DFT results

When ScPdAs (P-62m, #189) is calculated with DFT-r2SCAN, the energy of formation is -1.20 eV per atom.

When CuAlTe$_2$ (I-42d, #122) is calculated with SOGGA, the energy of formation is -0.23 eV per atom.

When NaAl(SeO4)2 (C2/m) is calculated with DFT-r2SCAN, the energy of formation is -1.46 eV per atom.

When Ta$_4$VMn$_5$ (P4/mmm, #123) is calculated with DFT-PBEsol, the energy of formation is -0.26 eV per atom.